Calculated properties

Formula & Symmetry & Method & m_h* (harmonic average over directions) [m₀] & Maximum zone-centre vibrational frequency of the computational cell [cm⁻¹] & Excess enthalpy over a mechanical mixture of Cm In₂S₃ and Cm In₂Se₃ [meV atom⁻¹] \\
\hline
In₄S₅Se & Cm & HSE06+D3(BJ) & 1.292 & 334.9 & 4.680 \\